Calculated properties

We ran HSE06 on GaNaTe₂ (space group #115) (under biaxial strain of -0.5% in the (001) plane) and found that its a is 4.267 Å, its unit-cell edge length c is 7.493 Å, its ρ is 4.234 g cm⁻³, its nearest-neighbor distance averaged over all atoms is 2.746 Å, its minimum distance from Te to its nearest neighbors is 2.644 Å and its longest Te–neighbour distance in the first coordination sphere is 2.644 Å.

When CuMo$_{2}$Al$_{3}$ (space group No. 123) ((001) plane strained biaxially by -2%) is calculated with r²SCAN, the a is 3.216 Å, the unit-cell edge length c is 8.368 Å, the ρ is 6.454 g cm⁻³, the nearest-neighbor distance averaged over all atoms is 2.626 Å, the minimum distance from Mo to its nearest neighbors is 2.556 Å and the longest Mo–neighbour distance in the first coordination sphere is 2.906 Å.